DFT results

Formula	Symmetry	Method	Result
orthorhombic Mn3Ir	No. 63	r²SCAN	elastic constant (C11) 251 GPa; elastic constant (C12) 103 GPa; elastic constant (C13) 58.6 GPa; elastic constant (C22) 250 GPa; elastic constant (C23) 59.2 GPa; elastic constant (C33) 301 GPa
tetragonal Al2BiAs	No. 122	r²SCAN+rVV10	elastic constant (C11) 91.5 GPa; elastic constant (C12) 44.1 GPa; elastic constant (C13) 45.2 GPa; elastic constant (C33) 90.1 GPa; elastic constant (C44) 45.0 GPa; elastic constant (C66) 43.8 GPa
MnTa2Te4	C2/m	r²SCAN	elastic constant (C11) 102 GPa; elastic constant (C12) 37.3 GPa; elastic constant (C13) 26.2 GPa; elastic constant (C22) 106 GPa; elastic constant (C23) 51.8 GPa; elastic constant (C33) 141 GPa
Pd8Cu2Ge	C2/m	r²SCAN	elastic constant (C46) -4.8 GPa